Computed values

## Ba₃SiI₂ (Fddd), (010) slab, 6.9 Å film
HISS results
theoretical E_g (direct): 0.980 eV

## Cr-Co-Ru-Ga compound CrCoRuGa (F4̄3m)
r²SCAN results
elastic tensor component C11: 304 GPa
elastic tensor component C12: 150 GPa
elastic tensor component C44: 144 GPa